DFT results

crystal; space group; system; measured; functional; remark; result
Ca2Mg3Pd; R-3m; -; -; r²SCAN; -; formation energy -0.3 eV/atom
La3CuSiSe7; P6_3; -; -; r2SCAN + spin-orbit coupling; -; "undoped conductivity over relaxation time (a, 900 K) 0.00013 ×10¹⁸ per Ω m s; undoped conductivity over relaxation time (c, 900 K) 0.00019 ×10¹⁸ per Ω m s"
ZrRh2; P6_3/mmc; -; -; r²SCAN; -; "wavelength (dip in reflectance) 400 nm; reflectance (dip in reflectance) 52 %"
wurtzite GaAs; P63mc; -1.5% biaxial strain in the (11-20) plane; -; HSE06; -; strain normal to the (11-20) plane 0.948 %
SnVF4; P2_1/c; -; -; r2SCAN+U+rVV10; -; "largest atomic moment 2.26 μB; magnetisation 0.00 T; lead of parallel spins over the best other order -7 meV per magnetic atom"
Ba4As2HBr; R-3m; -1.5% biaxial strain in the (0001) plane; -; PBEsol; -; lowest optical phonon at the zone centre (negative if imaginary) 33.49 cm⁻¹
a-Fe77Cr5P18; -; -; -; r²SCAN; "a learned potential made the glass; this method failed its lab check"; vibrational thermal conductivity at 300 K 0.90 W/(m K)
BaCu2(PO4)2; P-1; -; -; r²SCAN; without LO-TO splitting; highest zone-center phonon 1160 cm-1
beta-chromium orthophosphate; -; at 600 K; -; r2SCAN+U; -; "cubic forces at classical thermal displacements percent of harmonic 17; four phonon percent of heat carrying phonons scattering 6; tunnelling percent of conductivity 3"
CaYAgTe2Se; Cmcm; -; -; r2SCAN+rVV10 and r2SCAN; -; mean longitudinal polar phonon 23 meV
HfCd; P4/nmm; -; -; r²SCAN; -; bulk modulus 88 GPa
chalcostibite copper antimony disulphide; -; gap: G0W0, wavelength: 589, thickness: 30; -; r2SCAN+rVV10 with independent particles and G0W0's gap, at long wavelengths; -; "long-wave refractive index by independent particles 3.55; long-wave birefringence by independent particles 0.156"
NiCr2GeO6; R3; -; -; r2SCAN+U and HSE06; -; "strongest infrared line 519 cm-1; strongest infrared line's intensity 3585 km/mol; total infrared intensity 7390 km/mol; highest polar longitudinal frequency 733 cm-1"
CdS (cadmium monosulfide); R3m; -; CdS (P63mc): longitudinal speed of sound = 4.5 km/s (single crystal, 300 K, piezoelectrically active mode), transverse speed of sound = 1.8 km/s (300 K), Debye temperature = 215 K (from elastic constants, low-temperature limit, T = 0); r2SCAN+rVV10; -; "bulk over shear modulus 3.96; longitudinal sound speed 4.19 km/s; transverse sound speed 1.82 km/s; mean sound speed 2.06 km/s; Debye temperature 209 K; minimum lattice thermal conductivity 0.51 W/(m K)"
CsTmZnTe3; Cmcm; -; -; revTPSS; -; formation energy -1.1 eV/atom
aluminum(111) contact to 1L phosphorene; -; -; -; r2SCAN+rVV10; -; "unrelaxed work of separation 0.691 J/m²; spacing 2.697 Å; work function of the contact 4.086 eV"